HfMoAl (Imma, No. 74)
functional: r²SCAN
Hf 5d PDOS at EF (states/eV/Hf atom): 0.97
Mo 4d PDOS at EF (states/eV/Mo atom): 0.81
Al 3p PDOS at EF (states/eV/Al atom): 0.15